[r2SCAN] K2Na2CeO4 [C2/m]: S_vib at 50 K = 16.2 J/(mol K), S_vib at 100 K = 63.9 J/(mol K), S_vib at 200 K = 160.2 J/(mol K), S_vib at 298 K = 234.9 J/(mol K), S_vib at 600 K = 381.6 J/(mol K), S_vib at 1000 K = 493.2 J/(mol K)